Calculated properties

crystal & symmetry & case & theory & remark & result \\
\hline
Be$_2$TeS & I$\bar{4}$2d, #122 & N atom occupying a S lattice site, in the growth environment that most promotes this defect & r2SCAN with HSE06 band edges & further charges may be stable & defect formation energy with E$_F$ halfway between the VBM and CBM 1.04 eV \\
Cu5Zn4Te3O18 & C2/c & - & r2SCAN & - & hole eff. mass (b direction) 8.9 m_e; hole mass 3° off the a-axis 9.0 m_e; m$_h$ at 3° to the (001) plane normal 20 m_e \\
SnGe3C & Cm & - & r2SCAN & - & formation energy from the elements 0.48 eV per atom \\
Ce$_5$V$_2$O$_{12}$ & P1, #1 & - & r2SCAN+U & - & average atomic basin volume of cerium from Bader analysis 16.9 Å^3; average atomic basin volume of vanadium from Bader analysis 7.4 Å^3; average atomic basin volume of oxygen from Bader analysis 13.9 Å^3 \\
copper aluminium ditelluride (CuAlTe$_2$) & Pm, #6 & nanosheet, N = 3 layers & HSE06+D3 & doubtful & energy of cleavage 0.24 J/m2 \\
La3IrGe3 & C2/m & - & r2SCAN & - & average atomic basin volume of lanthanum from Bader analysis 24.1 Å^3; average atomic basin volume of iridium from Bader analysis 25.6 Å^3; average atomic basin volume of germanium from Bader analysis 25.1 Å^3 \\
cubic BAs & F-43m & As 3d5/2 core level & HSE06 & - & E$_B$ referred to the valence-band maximum (VBM) 41.18 eV \\
W$_4$ReMo$_3$Sn$_4$ & Amm2, #38 & -0.75% biaxial strain parallel to (100) & PBEsol & - & volume 18.1 A^3/atom \\
CdZnSn$_2$As$_4$ & I$\bar{4}$, #82 & - & r2SCAN & - & incompressibility 58 GPa \\
Fe(N2H5)2(SO4)2 & P-1 & - & r2SCAN+U+rVV10 & - & electron density-of-states effective mass 21 m_e; effective density of states in the conduction band at 300 K 2.3e+21 per cm³; splitting between the lowest CB and the next like-spin CB 0.19 eV; effective hole mass for density of states calculations 25 m_e; 300 K effective density of valence-band states N$_V$ 3.1e+21 per cm³; VB1–VB2 splitting in the spin channel of the VBM 0.68 eV \\
NdFeAl4 & Pmma & - & r2SCAN & 4f moments left out & net spin moment 0.00 Bohr magnetons per atom \\
ScHf2ZrAs4 & P2/m & - & r2SCAN & - & free-carrier plasma energy without interband screening 5.12 eV; minimum principal-axis bare plasma energy ħω_p,min 4.89 eV; position of the lowest plasmon resonance 18.90 eV; total solar absorptance of an opaque surface 48 %; visible transmittance T$_{vis}$ at a film thickness of 10 nm 42 %; hyperbolic window width 0.00 eV \\